Computed values

orthorhombic Ni₆Pt₅Cu (Immm) by DFT (r2SCAN) => Ni 3d partial density of states at the Fermi level per eV per Ni atom 1.49, Pt 5d partial density of states at the Fermi level per eV per Pt atom 0.65, Cu 3d partial density of states at the Fermi level per eV per Cu atom 0.29
triclinic Mn₁₃Ge₂ (P1̄) by DFT (r2SCAN) (remark: metallic, and in good metals electrons carry most of the heat) => K/G 1.86, longitudinal sound velocity v_L 4.63 km s⁻¹, transverse speed of sound 2.59 km s⁻¹, mean sound speed 2.88 km s⁻¹, θ_Debye 349 K, glass limit of κ_lat 0.90 W/(m K)
tetragonal silicon disulfide, -4.5% [001] uniaxial strain, lateral dimensions fixed by DFT (r2SCAN) => calculated direct band gap 3.493 eV
Mg3HgTeSe3 (Imm2) by DFT (r2SCAN) => calculated band gap 1.01 eV